Computed values

According to hybrid DFT (HSE06), LiLaTe (space group P-6m2, no. 187) has a theoretical band gap of 0.00 eV.

At the r2SCAN with HSE06 band edges level, the point defect N_Zn in wurtsalt ZnZrN2 (space group P3m1, no. 156) shows a transition level above valence band (-1/-2) of 1.91 eV, a transition level below conduction band (-1/-2) of 1.30 eV, a transition level above valence band (-2/-3) of 1.99 eV and a transition level below conduction band (-2/-3) of 1.22 eV.